Computed values

triclinic C20H16MnN6O10 (P-1, #2) | r2SCAN+rVV10 | formation energy: -0.5 eV/atom
tetragonal Ti2Rh (I4/mmm, #139), -1% uniaxial strain along [001] | HSE06 hybrid DFT | density of states within about 0.2 eV of the Fermi level: 0.318 states/eV per atom | mean Fermi velocity: 5.467 10⁵ m/s | energy relative to the unstrained cell: 0.900 meV/atom | uniaxial stress, positive in tension: -1.963 GPa
Mg6Rh2Pd (P-3m1) | r2SCAN meta-GGA | unscreened plasma energy of free electrons: 4.95 eV | least unscreened plasma energy over polarisations: 4.33 eV | lowest plasmon: 13.38 eV | plasmonic quality −ε1/ε2 at 633 nm: 0.60 | sunlight absorbed by an opaque piece: 36 % | daylight through a 10 nm film: 36 %
Pd7AuSb2 (I4/mmm) | r2SCAN meta-GGA | states at the Fermi level: 0.35 per eV per atom